Simulation summary

ScCoIr<sub>2</sub>B<sub>2</sub> (Cccm) was studied in HSE06, where its unit-cell volume (Z = 4) equals 285.9 Å³ and its volume per atom equals 11.91 Å³.